r2SCAN+SOC gives trigonal Ge1 Pt2 Zn2 (P-3m1, no. 164) a unit cell volume (Z = 1) of 81.15 Å³. DFT-PBEsol gives orthorhombic In4 Nb2 O16 P1 V1 (Imm2, no. 44) a volume of the conventional unit cell of 661.1 Å³, a number of atoms in the cell of 48 and a volume per atom of 13.77 Å³. GFN1-xTB (tight binding) gives Si4GeSn3 (P2) a volume of the unit cell of 198.3 Å³ and a number of formula units Z of 1. PET-MAD-S 1.6 (machine-learned potential) predicts that YAg2In2 (I4/mmm) has a unit cell volume of 229.4 Å³ and a number of atoms in the cell of 10. r2SCAN+rVV10 predicts that tetragonal Cd1 Sb2 Sn5 (I-42m, no. 121) has a unit cell volume of 562.6 Å³ and a number of formula units Z of 2. r2SCAN+U+rVV10 predicts that Rb2SrMnI6 (R-3) has a volume of the unit cell (hexagonal axes) of 1283 Å³ and a number of formula units Z of 3. DFT (r2SCAN) predicts that 3R-AgNiO2 (R-3m) has a volume of the conventional unit cell (hexagonal axes) of 135.7 Å³ and a number of atoms in the cell of 12. DFT-PBE predicts that trigonal Mn1 Mo1 P2 (P-3m1, no. 164) has a volume of the conventional unit cell (Z = 1) of 54.23 Å³. DFT (r2SCAN) predicts that TiBe2B4 (Immm) has a volume of the unit cell (Z = 2) of 110.9 Å³. DFT (r2SCAN) predicts that monoclinic Cu2 Ga1 Se3 (Cc, no. 9) has a unit cell volume of 510.5 Å³ and a number of formula units Z of 4. r2SCAN+SOC gives rock salt scandium monoselenide (Fm-3m, no. 225) a unit cell volume (Z = 4) of 162.9 Å³. DFT-PBE gives orthorhombic zirconium titanate (Pmmn, no. 59) a unit cell volume (12 atoms) of 130.5 Å³. hybrid DFT (HSE06) gives rhombohedral Ba2 O6 S1 Zn1 (R-3m, no. 166) a unit cell volume (hexagonal axes) of 741.9 Å³ and a number of atoms in the cell of 60. r2SCAN+rVV10 gives cubic Cl6 Cs2 Ge1 Zn1 (Fm-3m, no. 225) a volume of the conventional unit cell of 1066 Å³ and a number of atoms in the cell of 40. optB88-vdW gives 1T-HfTe2 (P-3m1) a unit cell volume (3 atoms) of 92.85 Å³. r2SCAN+rVV10 gives La3SeI7 (P3m1) a volume of the conventional unit cell of 493.6 Å³, a number of atoms in the cell of 11 and a volume per atom of 44.87 Å³. PBE+U gives EuFe4Co2Ge6 (Cmcm) a cell volume V of 732.7 Å³ and a number of formula units Z of 4. DFT (r2SCAN) predicts that Ba2Ge3 (Imm2) has a unit-cell volume of 320.8 Å³ and a number of formula units Z of 2. DFT (r2SCAN) gives orthorhombic Au5 Ni1 Pd2 (C222, no. 21) a unit cell volume (16 atoms) of 256.3 Å³. vdW-DF-cx gives L10 iron platinum (P4/mmm, no. 123) a cell volume V of 27.22 Å³, a number of formula units Z of 1 and a volume per atom of 13.61 Å³. vdW-DF-C09 gives orthorhombic Au1 Hg1 Rb1 S2 (Cmme, no. 67) (remark: doubtful: it relaxed to a cell whose proportions differ from the given one's by over 8%) a volume of the unit cell of 504.2 Å³, a number of atoms in the cell of 20 and a volume per atom of 25.21 Å³. r2SCANh gives monoclinic Cd15 O8 Re1 Te8 (C2, no. 5) a volume of the conventional unit cell (Z = 2) of 1511 Å³ and a volume per atom of 23.61 Å³. DFT (r2SCAN) gives tetragonal Ag4 Mg5 Pt1 (P4/mmm, no. 123) a unit cell volume of 175.1 Å³ and a number of atoms in the cell of 10. DFT-PBEsol gives Lu10CuAu (I4/mmm) a unit cell volume (24 atoms) of 601.5 Å³.